Computed values

When a small electron polaron in orthorhombic AsS (arsenic(II) sulfide) (space group Pbcn, no. 60) is calculated with r²SCAN+rVV10 (remark: no self-trapped carrier was found), the self-trapping energy is 0.00 eV.